First-principles data

* YWO₄ (Cmmm): r2SCAN+U volume of the unit cell (12 atoms) 156.8 Å³, volume per atom 13.07 Å³
* Sc₂Ga₅RhO₁₂ (P-1): r2SCAN volume of the unit cell 450.4 Å³, number of atoms in the cell 40
* NaAuSe₂ (C2/m): PBEsol volume of the unit cell (8 atoms) 206.4 Å³
* SrMgAgN (F-43m): PET-OMat-S (machine-learned potential) volume of the unit cell 316.2 Å³, number of atoms in the cell 16